## ScAl$_{3}$C$_{3}$ (#194)
PBEsol results
unit cell volume: 161.4 Å³
number of atoms in the cell: 14
volume per atom: 11.53 Å³